Within r2SCAN with HSE06 band edges, a sulfur-on-phosphorus substitution in sodium phosphide NaP (space group #19) (4a site at x = 0.15, y = 0.18, z = 0.12, growth conditions giving the lowest defect formation energy) is found to have a ΔHf (EF = E_VBM + Eg/2) of 1.95 eV. intermetallic Zr2CuAu3Al2 (space group #156) was studied in DFT-r2SCAN, where its reflectance dip wavelength equals 690 nm and its reflectivity at the bottom of the spectral dip equals 48 %. Within HSE06 + SOC, p-type carriers in K2NiF4-type Ca2SiO4 is found to have an absolute Seebeck coefficient S(T = 600 K) at doping level N = 1e+18 cm⁻³ of 728 uV/K, an absolute Seebeck coefficient S(T = 600 K) at doping level N = 1e+19 cm⁻³ of 530 uV/K, an absolute Seebeck coefficient S(T = 600 K) at doping level N = 1e+20 cm⁻³ of 334 uV/K and an absolute Seebeck coefficient S(T = 600 K) at doping level N = 1e+21 cm⁻³ of 153 uV/K. Sr2Rh2Zn3 (space group C2/m) was studied in DFT-r2SCAN, where its Re(ε) at 633 nm equals -5.1 and its ε″(633 nm) equals 12. intermetallic LaTiIr (space group #129) was studied in DFT-r2SCAN, where its bare conduction-electron plasma energy Ep equals 4.33 eV, its smallest eigenvalue of the unscreened plasma frequency tensor equals 4.10 eV, its energy of the lowest-lying plasmon equals 11.97 eV, its solar energy absorption of an opaque layer equals 46 %, its visible light transmission (VLT) through a 10 nm film equals 28 % and its width of the energy range where the principal components of Re ε differ in sign equals 0.00 eV. Within DFT-HSE06, Be on Ga's site next to Ga on As's site in zinc-blende GaAs (space group F-43m) (remark: at or just beyond a band edge in HSE06) is found to have a (2-/3-) triple acceptor level above the valence band of 1.43 eV and a (2-/3-) triple acceptor level below the conduction band of -0.08 eV. the bismuth copper cobalt oxide Bi2CuCoO6 (space group #2) was studied in r2SCAN+U+rVV10, where its E_f equals -1.11 eV/atom. the potassium uranium neptunium sulfide K4UNp3S8 (space group #166) was studied in r2SCAN+rVV10, where its DOS at EF equals 0.052 per eV per atom. intermetallic Ca2Pd3PtGa4 (space group #115) was studied in DFT-r2SCAN, where its elastic constant C11 equals 110 GPa, its elastic constant C12 equals 80.9 GPa, its elastic constant C13 equals 97.4 GPa, its elastic constant C33 equals 135 GPa, its elastic constant C44 equals 34.3 GPa and its elastic constant C66 equals 30.2 GPa. SrLi2GeS2Se2 (space group #5) was studied in DFT-PBEsol, where its wavenumber of the lowest-lying optical phonon at the Brillouin zone centre (negative if imaginary) equals 81.16 cm^-1, its average ε∞ equals 5.689 and its static refractive index n(0) averaged over directions equals 2.385. Within DFT-r2SCAN, ZrGeTe (space group P4/nmm) is found to have a small-sphere absorption in water over the 400–700 nm range of 9.5 μm²/μm³ and a small-sphere absorption in water over the 700–1350 nm range of 8.0 μm²/μm³. Within rev-vdW-DF2, a two-dimensional (2D) nanosheet of zirconium titanium selenide ZrTiSe4 (space group #12) (number of layers: 1) is found to have a vacuum work function of 5.44 eV.